1. monoclinic tin(II) tetrafluoroborate (C2/m), n-type carriers: HSE06 + spin-orbit coupling peak thermoelectric power factor per relaxation time at 300 K 4.5 ×10¹⁰ W/(m K² s), peak thermoelectric power factor per relaxation time at 600 K 11 ×10¹⁰ W/(m K² s), peak thermoelectric power factor per relaxation time at 900 K 16 ×10¹⁰ W/(m K² s)
2. triclinic Ti2Nb3Pd (P-1): DFT (r2SCAN) formation energy -0.13 eV per atom
3. tetragonal WCo3 (I4/mmm): DFT (r2SCAN) partial DOS of W 5d states at EF per eV and W atom 0.33, partial DOS of Co 3d states at EF per eV and Co atom 0.57
4. CsLi2AcSb2 (P-3m1): r2SCAN+rVV10 average Bader volume per Cs atom 44.0 Å³, average Bader volume per Li atom 4.4 Å³, average Bader volume per Ac atom 28.6 Å³, average Bader volume per Sb atom 59.3 Å³
5. hexagonal Ti2Pt2InAl (P-6m2): DFT (r2SCAN) unscreened plasma frequency 2.93 eV, RMS Fermi velocity 3.28 ×10⁵ m/s, product of electrical resistivity ρ and carrier mean free path λ 20.7 ×10⁻¹⁶ Ω m², lowest plasma frequency ωp 2.60 eV, largest intraband plasma frequency 3.09 eV, figure of merit ρλ along the optimal transport axis 19.7 ×10⁻¹⁶ Ω m²
6. monoclinic Li2YNpTe4 (P2/m): r2SCAN+rVV10 shifted to the HSE06 gap refractive index in the long-wavelength limit 2.81, ε_inf 7.91, n(589 nm) 3.12, optical anisotropy Δn in the long-wavelength limit 0.311, Δn at 589 nm 0.351, E_onset (direct absorption, α = 1/μm) 1.29 eV
7. polar orthorhombic hafnium oxide (Pca21), magnesium–aluminum complex (Mg_Hf–Al_Hf): hybrid DFT (HSE06) (remark: the host may rearrange around Al_Hf–Mg_Hf(0)) total magnetic moment in charge state 0 1 Bohr magnetons
8. orthorhombic LiPdGaO4 (Imma): DFT (r2SCAN) VB1–VB2 splitting 0.06 eV